Computed values

* tetragonal Heusler FeRh2Sb: r2SCAN d ln μ/d ln V of the magnetic moment μ 0.59, bulk modulus B 196 GPa
* MnTa4Si (space group P4/mcc): r2SCAN d ln μ/d ln V of the magnetic moment μ 2.30, bulk modulus B 208 GPa
* Mn2CrV (space group P4/mmm): r2SCAN d ln μ/d ln V of the magnetic moment μ 0.99, bulk modulus B 95.5 GPa
* Ti3LaO7 (space group P21/m): r2SCAN+U d ln μ/d ln V of the magnetic moment μ 1.97, bulk modulus B 144 GPa